Q: What does PBEsol give for ordered Cd$_{0.5}$Mg$_{0.5}$Se [P3m1]?
A: The unit-cell volume (4 atoms) is 108.8 Å³ and the volume per atom is 27.20 Å³.

Task: estimate the r²SCAN+D3(BJ) result for ZrSn$_2$S$_6$ [C2/m].
Answer: volume of the unit cell 416.0 Å³ and number of atoms in the cell 18

Task: estimate the r2SCAN result for bismuth tetratitanate [C2/m].
Answer: unit cell volume (34 atoms) 414.8 Å³

Q: What does PBEsol give for InGa$_2$AlP$_2$As$_2$ [Cm]?
A: The unit-cell volume is 362.7 Å³ and the number of atoms in the cell is 16.

Q: What does PBEsol give for Y2Ti2O5S2 [I4/mmm]?
A: The unit cell volume is 320.0 Å³ and the number of formula units Z is 2.

Task: estimate the revPBE result for HfSnO4 [P-4m2].
Answer: unit-cell volume (6 atoms) 71.55 Å³

Task: estimate the WC result for SiGe$_3$ [P$\bar{4}$m2].
Answer: volume of the unit cell 90.28 Å³ and number of formula units Z 1

Q: What does rVV10 give for fluorosulfonyl azide [Cc] (remark: doubtful: two programs disagree under rVV10)?
A: The volume of the conventional unit cell (Z = 4) is 392.8 Å³.

Q: What does r2SCAN give for Dion–Jacobson layered perovskite CsBa$_2$Nb$_3$O$_{10}$?
A: The cell volume (Z = 1) is 249.6 Å³ and the volume per atom is 15.60 Å³.

Task: estimate the PBEsol result for Cd$_3$Hg$_3$SeS$_2$Te$_3$ [Cm].
Answer: unit cell volume (Z = 2) 723.3 Å³ and volume per atom 30.14 Å³

Q: What does PBEsol give for PbZn$_2$SSe$_2$ [P3m1]?
A: The unit cell volume (Z = 2) is 245.2 Å³ and the volume per atom is 20.43 Å³.

Task: estimate the r2SCAN result for W$_2$SiO$_6$ [P2$_1$].
Answer: unit-cell volume (72 atoms) 811.4 Å³